## MnAu9Ni2 (P4/mmm)
PBEsol results
unit-cell volume (Z = 1): 188.5 Å³

## TaVW2 (P2/m)
PBE results
cell volume V (8 atoms): 127.5 Å³

## CuCo2(CN)3 (Cmc2_1)
r2SCAN results
unit-cell volume (Z = 4): 410.0 Å³

## CaYLi2Sn2 (P-3m1)
rev-vdW-DF2 results
unit cell volume (6 atoms): 147.7 Å³